DFT results

BiGeTe₃ (P3̄1m, #162), hole carriers / r²SCAN + SOC (remark: The undoped crystal's own electrons and holes change the coefficient by 10 μV/K or more up to 10¹⁸ per cm³ at 300 K, up to 10¹⁹ at 600 K and up to 10²⁰ at 900 K, and the second set's often at heavier doping and lower temperature too. Those values, of which some even have their sign reversed, hang on the gap, and on giving electrons and holes the same relaxation time. r2SCAN usually makes a gap too narrow. HSE06 gives these bands a gap of 0.08 eV) / Seebeck coefficient at 600 K (doping 1e+18 per cm³): -40 μV/K / Seebeck coefficient at 600 K (doping 1e+19 per cm³): 171 μV/K / Seebeck coefficient at 600 K (doping 1e+20 per cm³): 184 μV/K / Seebeck coefficient at 600 K (doping 1e+21 per cm³): 71 μV/K
C₂Ca-III (C2/m, #12), electron transport / HSE06 + SOC / Seebeck coefficient at 600 K (doping 1e+18 per cm³): -575 μV/K / Seebeck coefficient at 600 K (doping 1e+19 per cm³): -378 μV/K / Seebeck coefficient at 600 K (doping 1e+20 per cm³): -190 μV/K / Seebeck coefficient at 600 K (doping 1e+21 per cm³): -58 μV/K
As₄BeMgSn₂ (I4̄, #82), hole carriers / r²SCAN + SOC (remark: The undoped crystal's own electrons and holes change the coefficient by 10 μV/K or more up to 10¹⁸ per cm³ at 900 K, and the second set's often at heavier doping and lower temperature too. Those values hang on the gap, and on giving electrons and holes the same relaxation time. r2SCAN usually makes a gap too narrow. HSE06 gives these bands a gap of 1.20 eV) / Seebeck coefficient at 600 K (doping 1e+18 per cm³): 569 μV/K / Seebeck coefficient at 600 K (doping 1e+19 per cm³): 374 μV/K / Seebeck coefficient at 600 K (doping 1e+20 per cm³): 198 μV/K / Seebeck coefficient at 600 K (doping 1e+21 per cm³): 83 μV/K
Bi₂Se₃ (P2₁/m, #11), hole carriers / HSE06 + SOC / Seebeck coefficient at 600 K (doping 1e+18 per cm³): 579 μV/K / Seebeck coefficient at 600 K (doping 1e+19 per cm³): 480 μV/K / Seebeck coefficient at 600 K (doping 1e+20 per cm³): 284 μV/K / Seebeck coefficient at 600 K (doping 1e+21 per cm³): 99 μV/K
S₂Zr (R3̄m, #166), hole carriers / r²SCAN + SOC (remark: The undoped crystal's own electrons and holes change the coefficient by 10 μV/K or more up to 10¹⁸ per cm³ at 900 K, and the second set's often at heavier doping and lower temperature too. Those values hang on the gap, and on giving electrons and holes the same relaxation time. r2SCAN usually makes a gap too narrow. HSE06 gives these bands a gap of 1.58 eV) / Seebeck coefficient at 600 K (doping 1e+18 per cm³): 675 μV/K / Seebeck coefficient at 600 K (doping 1e+19 per cm³): 477 μV/K / Seebeck coefficient at 600 K (doping 1e+20 per cm³): 280 μV/K / Seebeck coefficient at 600 K (doping 1e+21 per cm³): 108 μV/K
HoAuGe (P63mc), holes / HSE06 / Seebeck coefficient at 600 K (doping 1e+18 per cm³): -27 μV/K / Seebeck coefficient at 600 K (doping 1e+19 per cm³): -26 μV/K / Seebeck coefficient at 600 K (doping 1e+20 per cm³): -9 μV/K
AgP₂S₆Y (P3̄1c, #163), electron transport / r²SCAN + SOC / Seebeck coefficient at 600 K (doping 1e+18 per cm³): -723 μV/K / Seebeck coefficient at 600 K (doping 1e+19 per cm³): -524 μV/K / Seebeck coefficient at 600 K (doping 1e+20 per cm³): -325 μV/K / Seebeck coefficient at 600 K (doping 1e+21 per cm³): -126 μV/K
AgPbPr (P6₃mc, #186), hole carriers / r²SCAN + SOC (remark: The undoped crystal's own electrons and holes change the coefficient by 10 μV/K or more up to 10²⁰ per cm³ at 300 K, up to 10²⁰ at 600 K and up to 10²⁰ at 900 K, and the second set's often at heavier doping and lower temperature too. Those values, of which some even have their sign reversed, hang on the overlap, and on giving electrons and holes the same relaxation time. r2SCAN can close a real gap. In the DFT code and without spin-orbit coupling, HSE06 gives these bands no gap) / Seebeck coefficient at 600 K (doping 1e+18 per cm³): -33 μV/K / Seebeck coefficient at 600 K (doping 1e+19 per cm³): -32 μV/K / Seebeck coefficient at 600 K (doping 1e+20 per cm³): -26 μV/K / Seebeck coefficient at 600 K (doping 1e+21 per cm³): 30 μV/K